| crystal | space group | case | method | remark | result |
|---|---|---|---|---|---|
| Co13Ir2 | P-1 | (11-2) surface | DFT (r2SCAN) | - | workfunction 5.11 eV |
| NaCeSnCl₆ | P-31c | - | r²SCAN+U | - | conduction-band density-of-states effective mass 21 mₑ; effective density of states in the conduction band at room temperature 2.4e+21 cm⁻³; energy separation to the next conduction band of the same spin 0.00 eV; energy offset to the CBM of the other spin channel 0.75 eV; hole density-of-states effective mass 28 mₑ; hole effective density of states (Nv) at room temperature 3.7e+21 cm⁻³ |
| AgCeEuSeTe<sub>2</sub> | Cmcm | - | hybrid DFT (HSE06) | - | calculated minimum direct band gap 1.57 eV |
| AuBC<sub>4</sub>N<sub>4</sub> | P-43m | - | HSE06+BSE | - | binding energy of the lowest zero-momentum exciton 1.591 eV; lowest dipole-allowed exciton energy 3.955 eV; refractive index at 589 nm including excitonic effects 1.826 |
| Al<sub>8</sub>Ca<sub>3</sub>O<sub>16</sub>Pt | Cm | - | DFT (r2SCAN) | - | density 4.49 g/cm^3; energy above the lowest-energy combination of other phases 91 meV per atom; atomisation energy per atom 6.11 eV/atom |
| HfFePtAl | F-43m | - | hybrid DFT (HSE06) | - | DOS within ~0.2 eV of E<sub>F</sub> 0.344 states/eV per atom; spin polarization near the Fermi level 17.05 %; max. atomic spin moment m<sub>s</sub> 1.696 μB |
| BiO<sub>6</sub>VZn<sub>2</sub> | P-1 | bismuth antisite on the zinc site, site 2i at 0.28 0.91 0.59 | r²SCAN with HSE06 band edges | further charges may be stable | no-phonon line energy for electron trapping by the defect in charge state +2 3.14 eV; relaxation energy E<sub>rel</sub> (electron capture, initial charge +2) 0.73 eV; average phonon energy ⟨ħω⟩ for electron trapping at a defect of charge +2 66 meV; lower bound on the HR factor for electron capture at charge +2 11.2; classical ΔE<sub>b</sub> for nonradiative electron capture at charge +2 1.98 eV; emission peak energy for radiative electron capture in charge state +2 2.41 eV |
| AgBa<sub>2</sub>O<sub>6</sub>Pu | I4/m | - | r²SCAN+U | - | E<sub>hull</sub> 0.0 meV per atom; density 7.52 g/cm^3 |
| Sr3NiInO6 | C2/c | - | r²SCAN+U | - | m<sub>e</sub>* 4.30 mₑ |
| CoGaIr<sub>2</sub> | Fm-3m | - | hybrid DFT (HSE06) | - | calculated electronic band gap 0.00 eV |
| Cs3RhI6 | C2/m | - | r²SCAN+rVV10 | - | shortest Rh–I bond length 2.69 Å; shortest Cs–I bond length 3.63 Å |
| Ba<sub>3</sub>F<sub>10</sub>Hf | Cmcm | hafnium self-interstitial | r²SCAN with HSE06 band edges | - | ZPL (h⁺ capture at q = +2) 5.20 eV; relaxation energy for hole capture in charge state +2 1.90 eV; photoluminescence peak energy for radiative recombination of a valence-band hole with the defect in charge state +2 3.29 eV; spectral width of the emission at room temperature (h⁺ capture, initial q = +2) 0.79 eV |
| Au<sub>6</sub>MnPd<sub>2</sub> | C2/m | - | DFT (r2SCAN) | - | modulus of the Mn atomic spin moment with SO coupling 4.30 μB |
| rock-salt strontium selenide | - | vacant selenium site | r²SCAN+rVV10 with HSE06 band edges | further charges may be stable | unpaired-spin count for q = +2 0.00; unpaired-spin count for q = +1 1; unpaired-spin count for q = 0 0.00 |
| Mn | Fm-3m | Cr substituting for Mn, 1 in 27 | MACE-MPA-0 (machine-learned potential) | - | substitution energy 0.31 eV |
| B2 NiMn | Pm-3m | +1.6% uniaxial strain along [110] | rSCAN | - | net spin moment 2.39 μB/atom |
| Sb<sub>2</sub>SrZn | Pnma | - | r²SCAN+rVV10 | - | magnitude of e²qQ/h at the Zn site 3.87 MHz; highest zero-field quadrupole resonance frequency of the Zn nuclei 1.13 MHz |
| TlSn2Br5 | I4/mcm | holes | r²SCAN + spin-orbit coupling | - | highest power factor normalised by the relaxation time at room temperature 16 ×10¹⁰ W/(m K² s); highest power factor normalised by the relaxation time at 600 K 25 ×10¹⁰ W/(m K² s); highest power factor normalised by the relaxation time at 900 K 30 ×10¹⁰ W/(m K² s) |
| AgIrS2 | P21/m | - | HSE06 + spin-orbit coupling | - | intrinsic carrier density at 900 K 3.4e+15 cm⁻³ |
| CoPt (001)/Ba<sub>3</sub>SnO (100) | - | - | r²SCAN+rVV10 | - | interfacial work of separation 2.48 J m⁻²; smallest cross-interface atomic separation 2.78 Å; contact potential difference Φ(CoPt) − Φ(Ba<sub>3</sub>SnO) 2.25 eV |
| Br<sub>4</sub>Sc | C2/m | - | r²SCAN+rVV10 | - | hole density-of-states effective mass 7.8 mₑ; hole effective density of states (Nv) at room temperature 5.5e+20 cm⁻³; E(VB) − E(VB−1) 0.04 eV |
| Co<sub>3</sub>CuNi<sub>3</sub> | P6<sub>3</sub>/m | - | DFT (r2SCAN) | - | distance between nearest nickel atoms 2.45 Å; distance between nearest cobalt atoms 2.46 Å; shortest Co–Cu bond length 2.47 Å |
| Ag3AsS3 | C2/c | - | DFT (r2SCAN) | - | hole effective mass along the b axis 0.77 mₑ; hole effective mass at 5° from the a axis 1.0 mₑ; m<sub>h</sub> at 5° to the (001) plane normal 5.4 mₑ |
| Al<sub>2</sub>Sc<sub>3</sub>Zn<sub>4</sub> | C2/m | (001) face, 7.3 Å film | hybrid DFT (HSE06) | - | workfunction 3.87 eV |